Li8RhO6 (R-3) by DFT (r2SCAN) -> cell volume (hexagonal axes) 371.7 Å³, number of formula units Z 3
LiAgIn2Se3S (P1) by DFT-PBEsol -> cell volume V 204.9 Å³, number of formula units Z 1, volume per atom 25.61 Å³
hexagonal MgCo$_6$P$_4$ (P-6m2) by DFT (r2SCAN) -> unit cell volume (Z = 1) 122.1 Å³
tetragonal Na$_2$TlPO$_4$ (I-42m) by SevenNet-l3i5 (machine-learned potential) -> unit cell volume (16 atoms) 244.8 Å³, volume per atom 15.30 Å³